DFT results

Crystal	Symmetry	Theory	Result
Ta$_{7}$Mo	No. 65	r²SCAN	C$_{abs}$/V of a small sphere in water (400–700 nm) 15 μm²/μm³; C$_{abs}$/V of a small sphere in water (700–1350 nm) 5.2 μm²/μm³
PdAgSn	No. 129	r²SCAN	occupation n_4d per Pd atom 9.4; mean energy of the filled palladium 4d states measured from the Fermi level -3.06 eV; occupation n_4d per Ag atom 9.8; mean energy of the filled silver 4d states measured from the Fermi level -5.05 eV; occupation n_5s per Sn atom 1.5; mean energy of the filled tin 5s states measured from the Fermi level -7.40 eV
C$_{7}$H$_{12}$ClNO$_{3}$S	No. 2	r²SCAN+rVV10	hole eff. mass (7° from a) 2.6 m_0; m$_{h}$ at 20° to the (001) plane normal 5.2 m_0; m$_{h}$* at 25° from [01$\bar{1}$] 45 m_0
Ca$_{3}$Ga$_{2}$Cl$_{8}$	No. 12	r²SCAN+rVV10	enthalpy of formation -2.13 eV/atom
2D heterostructure SnS$_{2}$/PtS$_{2}$	-	r²SCAN+rVV10 with HSE06 band edges	conduction band discontinuity ΔE$_{c}$ (positive if higher in SnS$_{2}$) -0.668 eV
CrPd12Cu6	R-3	r²SCAN	magnetic moment per atom 0.00 μ_B/atom
Rb$_{2}$PrGdO$_{4}$	No. 164	r²SCAN shifted to the HSE06 gap	refractive index extrapolated to infinite wavelength 1.86; ε$_{inf}$ 3.47; refractive index n (λ = 589 nm) 1.90; long-wavelength refractive-index anisotropy 0.075; Δn at 589 nm 0.082; Abbe's number 36
La2Hf2O7	C2/m	evGW0@r²SCAN	theoretical E$_{g}$^dir 6.118 eV